cubic SiC2N4 (Pn-3m) was studied in r2SCAN+rVV10, where its unit cell volume equals 292.7 Å³, its number of atoms in the cell equals 14 and its volume per atom equals 20.91 Å³.

Within r²SCAN, hexagonal TaHoN2 (P63/mmc) is found to have a conventional cell volume of 95.28 Å³ and a number of formula units Z of 2.

cubic AlRu4Ge3 (Im-3m) was studied in PET-OMAD-S (machine-learned potential), where its volume of the conventional unit cell equals 212.6 Å³, its number of formula units Z equals 2 and its volume per atom equals 13.29 Å³.

Within r²SCAN, monoclinic PbCdSn4S2Te4 (Cm) is found to have a unit cell volume of 755.0 Å³ and a number of atoms in the cell of 24.

Within MACE-MPA-0 (machine-learned potential), Ag2AlGaSe4 (I-4) is found to have a unit cell volume (16 atoms) of 409.6 Å³.

Within PBE+D3(BJ), trigonal SbNbAs2Cl2 (P3m1) is found to have a unit cell volume of 135.1 Å³ and a number of formula units Z of 1.

orthorhombic VTiB2 (Pmc21) was studied in PBEsol, where its unit cell volume equals 76.94 Å³ and its number of atoms in the cell equals 8.

cubic AlCuPdRh (F-43m) was studied in WC, where its conventional cell volume equals 211.8 Å³ and its number of atoms in the cell equals 16.

PtAuPb2 (P-3m1) was studied in MS2, where its cell volume (4 atoms) equals 92.06 Å³.

Ra(IO3)2 (C2/c) was studied in PBE, where its unit cell volume equals 752.4 Å³ and its number of formula units Z equals 4.

Within PBEsol, cubic Cu2Ge (Fm-3m) is found to have a unit cell volume (Z = 4) of 174.1 Å³.

orthorhombic FeCa3O5 (Immm) was studied in r2SCAN+U, where its unit-cell volume equals 225.5 Å³ and its number of formula units Z equals 2.

Within r²SCAN, ScInF6 (R-3) is found to have a cell volume V (hexagonal axes) of 367.8 Å³ and a number of formula units Z of 3.

Within BEEF-vdW, orthorhombic CdGdCsSe3 (Cmcm) is found to have a unit cell volume of 818.6 Å³, a number of formula units Z of 4 and a volume per atom of 34.11 Å³.

Within MACE-MPA-0 (machine-learned potential), rhombohedral Sn7Se4Te3 (R3m) is found to have a unit cell volume (hexagonal axes, 42 atoms) of 1247 Å³ and a volume per atom of 29.69 Å³.

Within r2SCAN+rVV10, rhombohedral CdNi2Ba (R-3m) is found to have a volume of the unit cell (hexagonal axes, 12 atoms) of 269.4 Å³.

211 MAX phase vanadium aluminium carbide was studied in PBEsol, where its unit cell volume (Z = 2) equals 93.66 Å³.

Within r²SCAN, Am(CN2)Cl (P21/m) is found to have a conventional cell volume (10 atoms) of 150.7 Å³.

orthorhombic ZrLi2K2Se4 (C222) was studied in PET-OMAD-S (machine-learned potential), where its cell volume (Z = 2) equals 499.8 Å³.

Ni3Sn-type AlLa3 was studied in PBEsol, where its unit cell volume equals 234.3 Å³ and its number of atoms in the cell equals 8.

tetragonal Nb4N3 was studied in PBEsol, where its unit cell volume (Z = 2) equals 163.2 Å³.

Within LDA, Rb2In2(Te4O10)(TeO3)2 (P-1) is found to have a unit cell volume (Z = 1) of 426.4 Å³.

Within PBEsol, Ba2Bi2O7 (Imma) is found to have a volume of the unit cell (Z = 4) of 718.0 Å³.

In3Sn (I4/mmm) was studied in PBEsol, where its volume of the unit cell (Z = 2) equals 206.4 Å³.